Simulation summary

formula & space group & method & formation energy [eV per atom] \\
\hline
Ca3Ni2 & R-3, no. 148 & r2SCAN & -0.02 \\
La2AgAl3 & P63/mmc, no. 194 & r2SCAN & -0.48 \\